Calculated properties

Task: estimate the GGA-PBEsol result for antifluorite disodium sulfide (at p = 2 GPa).
Answer: wavenumber of the lowest-lying optical phonon at the Brillouin zone centre (negative if imaginary) 206.8 cm^-1, average lattice thermal conductivity at 300 K 8.915 W/m·K and κ_l,avg (300 K, no isotope scattering) 8.945 W/m·K

Task: estimate the GGA-PBEsol result for trigonal Al2 As2 In1 P1 [P3m1, No. 156] (-0.75% uniaxial deformation along [1-100]).
Answer: wavenumber of the lowest-lying optical phonon at the Brillouin zone centre (negative if imaginary) 46.61 cm^-1, average lattice thermal conductivity at 300 K 17.00 W/m·K, phonon thermal conductivity perpendicular to the c-axis at 300 K 20.25 W/m·K, lattice contribution to the c-axis thermal conductivity at 300 K 10.50 W/m·K and κ_l,avg (300 K, no isotope scattering) 17.02 W/m·K

Q: What does PET-OMat-S (machine-learned potential) give for rhombohedral titanium tantalum vanadium carbide TiTaVC2 [R3m, No. 160]?
A: The wavenumber of the lowest-lying optical phonon at the Brillouin zone centre (negative if imaginary) is 130.8 cm^-1.

Task: estimate the DFT-LDA result for trigonal B1 Ga1 P1 Sb1 [P3m1, No. 156].
Answer: wavenumber of the lowest-lying optical phonon at the Brillouin zone centre (negative if imaginary) 76.88 cm^-1

Q: What does GGA-PBE give for CuRhO2 [I41/amd]?
A: The wavenumber of the lowest-lying optical phonon at the Brillouin zone centre (negative if imaginary) is 47.96 cm^-1.

Task: estimate the GFN1-xTB (tight binding) result for tetragonal As1 In2 P1 [P-4m2, No. 115] (+1.5% biaxial strain parallel to (001)).
Answer: wavenumber of the lowest-lying optical phonon at the Brillouin zone centre (negative if imaginary) 36.78 cm^-1

Q: What does GGA-PBEsol give for tetragonal C2 N1 Ti2 V1 [I4mm, No. 107]?
A: The wavenumber of the lowest-lying optical phonon at the Brillouin zone centre (negative if imaginary) is 238.8 cm^-1.